Simulation summary

With PBE, we obtain for CdZnSSe (space group P3m1) a cell volume of 99.35 Å³, a number of formula units Z of 1 and a volume per atom of 24.84 Å³.
Calculations on Ru3CoRh2Al6 (space group Cmmm, orthorhombic) with HSE06 yield a cell volume (24 atoms) of 308.2 Å³.